Computed values

Formula & Symmetry & Theory & Remark & Magnetic moment [μB/formula unit] \\
\hline
TiNi2Cu & P4/mmm & r2SCAN & - & 0.75 \\
pyrochlore Tl2Mn2O7 & - & PBE+U & - & 5.98 \\
S4 Te2 Ti2 V1 & P3m1 & rev-vdW-DF2 & another spin order may be lower & 1.00 \\
LiBC & F-43m & r2SCAN & - & 0.00 \\
Al1 Co8 Ir4 Ta1 Ti2 & Fmm2 & PBEsol & another spin order may be lower & 2.51 \\
F1 K2 Lu2 Pb2 & I4/mmm & r2SCAN & - & 0.8 \\
Ag1 Ba2 Br3 & P2_1/m & r²SCAN+rVV10 & - & 0.00 \\
Ga2 Mn1 Se3 Te1 & P1 & r²SCAN+rVV10 & - & 0.00 \\
FeCo2Pt4Ni & P2/m & PBEsol & another spin order may be lower & 8.62 \\
FeNiBeSi & P4/nmm & PBE & - & 0.00 \\
Na2 O2 Zn1 & P2_1/c & r2SCAN & - & 0.00 \\
Al3 Mn2 Ru1 & P4/mmm & MVS & another spin order may be lower & 6.23 \\
Ga1 Gd2 Hf3 N3 & C2/m & r2SCAN & the magnetic order is undecided & 0.00 \\
TiNiSi-type MnCoSi & - & r2SCAN & - & 3.95 \\
Mn2PdTe3 & P-6m2 & r²SCAN+rVV10 & - & 0.00 \\
Sn2SeI2 & R-3m & rev-vdW-DF2 & - & 0.00 \\
Al4 Co3 & R-3m & r2SCAN & the magnetic order is undecided & 0.00 \\
Ag2 Mg1 O2 & P4_12_12 & HSE06 & - & 0.00 \\
D8₈ Mn5Si3 & - & AM05 & - & 0.33 \\
Li1 Mg1 Sn2 Sr2 & P2_1/c & r2SCAN & - & 0.00 \\
RhBe & Pm-3m & r2SCAN & - & 0.00 \\
Ca1 Mg14 Ni1 O16 & Pmmm & r²SCAN+U & - & 0.00 \\
Ag3 O4 V1 & P-43n & r2SCAN & - & 0.00 \\
Co1 Pt3 & Pmm2 & r2SCAN & - & 3.18 \\